Mg2BaO3 [Immm, orthorhombic] by derived from r²SCAN, and from the RPA on the lowest face (on RPBE's orbitals, with r²SCAN's relaxation) → Griffith toughness by the RPA 0.576 MPa √m